At the r2SCAN level, Nb6Si in C2/m shows a volume of 17.4 Å³ per atom.
At the r2SCAN level, MnFeCo2 in No. 123 shows an elastic constant (C11) of 383 GPa, an elastic constant (C12) of 88.9 GPa, an elastic constant (C13) of 143 GPa, an elastic constant (C33) of 330 GPa, an elastic constant (C44) of 154 GPa and an elastic constant (C66) of 92.7 GPa.
At the r2SCAN level, TiTa5W2 in No. 139 shows a states at the Fermi level per eV per atom of its element (Ti 3d) of 1.74, a states at the Fermi level per eV per atom of its element (Ta 5d) of 0.91 and a states at the Fermi level per eV per atom of its element (W 5d) of 0.87.
At the r2SCAN level, K3Ta3Si2O13 in No. 189 shows a vibrational free energy (50 K) of 72 meV/atom, a vibrational free energy (100 K) of 70 meV/atom, a vibrational free energy (200 K) of 59 meV/atom, a vibrational free energy (298 K) of 41 meV/atom, a vibrational free energy (600 K) of -49 meV/atom and a vibrational free energy (1000 K) of -222 meV/atom.
At the HSE06+SOC level, As2Te2S in P-1 shows a undoped Seebeck coefficient (600 K) of -350 μV/K and a undoped Seebeck coefficient (900 K) of -285 μV/K.
According to r2SCAN, CsCd2F6 in No. 162 has an absorption of a small sphere in water (400 to 700 nm) of 9.4 μm²/μm³ and an absorption of a small sphere in water (700 to 1350 nm) of 12 μm²/μm³.
According to r2SCAN, pyrochlore Lu2Sn2O7 has a volume of 12.4 Å³ per atom.
According to r2SCAN, the (20-21) surface of TaRu7 in P-6m2 has a surface energy of 2.96 J/m².
At the r2SCAN with HSE06 band edges level, a H interstitial in Mg2ZnO3 in No. 36 shows a transition level above valence band (+1/-1) of 3.80 eV and a transition level below conduction band (+1/-1) of 0.50 eV.
At the r2SCAN level, K2RuCl4F2 in C2/m shows an electron mass (along b) of 24 m_e and an electron mass (at 21° from [101]) of 49 m_e.
According to r2SCANh, wolframite-type MgMoO4 in P2/c has an electronic permittivity of 4.27, a lowest optical vibration at Γ of 111 cm⁻¹ and a highest vibration at Γ, with the longitudinal shift of 947 cm⁻¹.
At the r2SCAN+rVV10 level, an AlB2-type YSi2(10-11)/hexagonal ZrNi3(10-10) junction shows a work of separation of 3.34 J/m², a shortest distance across of 2.30 Å and a contact potential of -0.76 eV.
According to HSE06+SOC, Sr2Ca2Bi2O in No. 139 has a undoped Seebeck coefficient (600 K) of -43 μV/K and a undoped Seebeck coefficient (900 K) of -24 μV/K.
At the r2SCAN+rVV10 level, CsKAgBr3 in No. 11 shows a nearest neighbours (Ag–Br) of 2.66 Å, a nearest neighbours (K–Br) of 3.19 Å and a nearest neighbours (Cs–Br) of 3.52 Å.
According to r2SCAN, Gd7O12 in No. 148 (temp. 600 K) has a median free path (heat carriers) of 11 nm, a median speed (heat carriers) of 2.5 km/s and a median lifetime (heat carriers) of 3.6 ps.
At the HSE06 level, La2ZnIrO6 in No. 148 shows a computed band gap of 1.29 eV.